Crystal	Symmetry	Theory	Magnetic moment [μB/atom]
Ba2UO4	Pbam	r2SCAN+U	0.00